According to PET-OMat-S (machine-learned potential), Zr₂C in P4₂/mnm has a cell volume V (Z = 2) of 103.1 Å³ and a volume per atom of 17.18 Å³.